Simulation summary

crystal; symmetry; case; functional; remark; result; lab value
NaGaTe2; #115; on the lattice of AgGaTe2; r2SCAN; -; 50th-percentile optical transition energy 4.879 eV; -
Hf6PtBi; #200; point defect V_Bi (q = 0), 32-atom cell; rev-vdW-DF2; -; average DOS within approximately ±0.4 eV of the Fermi level 0.989 states/eV per atom; -
ZnNi2AuN; #123; on the lattice of MgNi2AuN; r2SCAN; -; "average DOS within approximately ±0.2 eV of the Fermi level 0.594 states/eV per atom; largest local spin magnetic moment μ_spin 0.000 μB; direction-averaged ωp 3.444 eV; Drude plasma frequency for light polarized in the basal plane 3.192 eV; free-carrier plasma energy in the c direction 3.901 eV; product of resistivity and electron mean free path, averaged over directions 13.14 10⁻¹⁶ Ω m²"; -
Ni5RuAl6; #65; -; r2SCAN; -; "⟨V_Bader⟩(Ni) 17.3 Å^3; ⟨V_Bader⟩(Ru) 24.4 Å^3; ⟨V_Bader⟩(Al) 5.6 Å^3"; -
double perovskite Ca2ScNbO6; -; -; r2SCAN; -; "phonon cutoff frequency 793 cm-1; average phonon frequency 339 cm-1; Debye temperature from the mean phonon frequency 651 K; widest gap in the phonon density of states 158 cm-1; ZPVE 63.1 meV/atom; specific heat capacity at constant volume cV (T = 298 K) 0.625 kJ/(kg K)"; -
Ge2VO6; #14; -; HSE06; -; computed band-gap energy 2.66 eV; -
V2Au3; #129; -; r2SCAN; metallic, and in good metals electrons carry most of the heat; "K/G 2.85; longitudinal wave velocity 3.81 km/s; vt 1.86 km/s; Debye velocity 2.09 km/s; Debye temperature 245 K; minimal lattice thermal conductivity (k_min) 0.65 W/(m K)"; -
Y8As4PSe3; #166; -; r2SCAN; -; ΔEf -1.97 eV per atom; -
Hf3Si; Pm-3m; -; r2SCAN; -; "absorptive part of the interband relative permittivity at 0.5 eV 64; absorptive part of the interband relative permittivity at 0.75 eV 53; absorptive part of the interband relative permittivity at 1 eV 43; absorptive part of the interband relative permittivity at 1.25 eV 35; absorptive part of the interband relative permittivity at 1.5 eV 33; absorptive part of the interband relative permittivity at 2 eV 27"; -
Bi4(P2Se6)3; P21/c; (11-1) surface; r2SCAN+rVV10; -; surface energy per unit area 0.30 J m⁻²; -
PbCuTe2O7; Pbcm; -; HSE06; -; computed band-gap energy 3.49 eV; -
Ca3RuO6; P21/c; at 600 K; r2SCAN; -; "force from third-order IFCs as % of that from second-order IFCs at classical thermal displacements 24; 100 × τ_4ph⁻¹/τ_total⁻¹ for heat-carrying modes 20; percentage contribution of tunneling to thermal conductivity 41"; -
TiAu2; #139; -; r2SCAN; -; "volume dependence of the magnetic moment, ∂ln m/∂ln V 2.03; bulk modulus 161 GPa"; -
Sc4PdAgGa2; R-3m; -; r2SCAN; -; "absorptive part of the interband relative permittivity at 3 eV 9.5; absorptive part of the interband relative permittivity at 5 eV 10"; -
ZrGeO3; R-3; -; strained cells' levels (r2SCAN, without spin-orbit coupling); -; hole deformation potential Ξh 0.8 eV; -
SrCu3Rh4O12; #204; -; r2SCAN+U; -; net magnetic moment μ 0.35 Bohr magnetons per atom; -
Fr2CaAt4; I4/mmm; -; r2SCAN+rVV10; -; "average Fr Bader charge 0.83 e; average Ca Bader charge 1.47 e; average At Bader charge -0.78 e"; -
perovskite lanthanum rhodate; -; -; PBE; -; "cell length a 5.850 Å; cell parameter along the b axis 7.927 Å; unit-cell parameter c 5.515 Å"; a = 3.94 Å (perovskite type, on the paper's own axes)
TaBiO5; #85; -; PBEsol; without LO-TO splitting; highest Γ-point phonon frequency 769 cm-1; -
Cu2RhSn; #123; -; r2SCAN; -; ΔEf -0.15 eV per atom; -
magnesium tetraborate; #63; at 600 K; r2SCAN; -; "lattice heat conductivity 15 W/(m K); isotope-pure lattice thermal conductivity (LTC) 15 W/(m K); lattice thermal conductivity including grain-boundary scattering (100 nm grains) 11 W/(m K); phonon thermal diffusivity 3.4 mm²/s; isochoric volumetric heat capacity 4.36 MJ/(m³ K); heat-capacity-weighted anharmonic linewidth (% of frequency) 1.6"; -
MgHf2O5; #63; point defect Al_Mg, in the growth that favours it most; r2SCAN with HSE06 band edges; further charges may be stable; defect formation energy at mid-gap -0.47 eV; -
film of Bi2Al4O9(010) on SnO2(100); -; -; r2SCAN+rVV10 with HSE06 band edges; -; "valence band offset (Bi2Al4O9 relative to SnO2) 1.35 eV; conduction band offset (Bi2Al4O9 relative to SnO2) 2.36 eV"; -
C8H6F3NO; P-1; at 1.5 GPa; r2SCAN+D3(BJ); -; computed minimum direct energy gap 3.555 eV; -
YTaRu2; #225; -; r2SCAN; -; "absorptive part of the interband relative permittivity at 0.5 eV 98; absorptive part of the interband relative permittivity at 0.75 eV 59; absorptive part of the interband relative permittivity at 1 eV 38; absorptive part of the interband relative permittivity at 1.25 eV 35; absorptive part of the interband relative permittivity at 1.5 eV 39; absorptive part of the interband relative permittivity at 2 eV 19"; -
C11H5F4NO; P-1; -; r2SCAN+rVV10; -; "ΔE_hull 285 meV/atom; energy of cohesion 5.37 eV per atom; crystal density 1.86 g/cm3"; -
W4Te7Se; #186; -; r2SCAN+rVV10; -; bulk modulus 41 GPa; -
Y4Ag3In2; #12; -; r2SCAN; -; "shear elastic modulus 24.5 GPa; Young's modulus E 65.1 GPa; transverse contraction ratio 0.33; crystal density 6.88 g/cm3; bulk modulus 63.4 GPa; A^U 0.69"; -
SrMnN2; #129; -; r2SCAN; -; "maximum atomic magnetic moment μ_max 2.26 μB; magnetisation μ0M 0.00 T; magnitude of the spin polarization at the Fermi level 0.00 %; energy of the lowest non-ferromagnetic order relative to the ferromagnetic state -46.2 meV per magnetic atom"; -
Ti4ZnGa3; Fmmm; -; r2SCAN; -; "elastic modulus c44 116 GPa; elastic modulus c55 57.8 GPa; elastic modulus c66 116 GPa"; -
CsLiBaP2O7; #14; -; r2SCAN; -; "⟨V_Bader⟩(Cs) 37.7 Å^3; ⟨V_Bader⟩(Li) 3.1 Å^3; ⟨V_Bader⟩(Ba) 24.9 Å^3; ⟨V_Bader⟩(P) 2.9 Å^3; ⟨V_Bader⟩(O) 18.0 Å^3"; -
La4InSnO; #63; -; r2SCAN; -; orbital-resolved DOS at EF for O 2p (eV⁻¹ per O atom) 0.044; -